Computed values

Compound  Space group  Method  Result
Ir3Al  I4/mcm  LAK  unit cell volume (16 atoms) 229.8 Å³; volume per atom 14.36 Å³
PdAuSn2  P-3m1  BLYP  unit cell volume 95.94 Å³; number of formula units Z 1
Sc3ThTiCN4  C2/m  r2SCAN  unit cell volume (40 atoms) 506.4 Å³
GaNbO4  F-43m  r2SCAN  unit cell volume (Z = 4) 601.9 Å³
Na3LiNb4O12  C2  MACE-MPA-0+D3(BJ) (machine-learned potential)  unit cell volume 546.3 Å³; number of formula units Z 2; volume per atom 13.66 Å³
NbRh  P2_1/m  r2SCAN+SOC  unit cell volume 63.33 Å³; number of formula units Z 2
ordered Si0.5Ge0.5  Pmma  LDA  unit cell volume (4 atoms) 82.40 Å³; volume per atom 20.60 Å³
Ru3CuCo3  R3m  PBEsol  unit cell volume (hexagonal axes) 250.7 Å³; number of formula units Z 3
Zr2ZnAl  Cmmm  r2SCAN  unit cell volume (8 atoms) 150.4 Å³
CdAlCl4  P-1  r2SCAN+D3(BJ)  unit cell volume (Z = 2) 325.3 Å³; volume per atom 27.11 Å³
monoclinic ZrO2  P21/c  r2SCAN  unit cell volume (12 atoms) 141.9 Å³; volume per atom 11.82 Å³
Pt2Ni3Al5  P2/m  r2SCAN  unit cell volume (10 atoms) 128.3 Å³
Hf3Zr3N6S2O  Cm  PBEsol  unit cell volume 395.3 Å³; number of formula units Z 2
NpGa3  Pm-3m  PBEsol  unit cell volume 73.29 Å³; number of formula units Z 1; volume per atom 18.32 Å³
C24H40FeN2O4  P-1  r2SCAN+rVV10  unit cell volume 592.9 Å³; number of atoms in the cell 71; volume per atom 8.350 Å³
CuTaO3  C2/m  r2SCAN+rVV10  unit cell volume (40 atoms) 530.8 Å³